DFT results

Crystal & Symmetry & Functional & Result \\
\hline
BaCaTe$_{2}$ & P4/mmm & PET-OMAD-S (machine-learned potential) & volume of the unit cell 148.8 Å³; number of atoms in the cell 4 \\
tetragonal Sc2Rh5CuB2 & P4/mbm & r2SCAN & cell volume V (Z = 2) 259.0 Å³ \\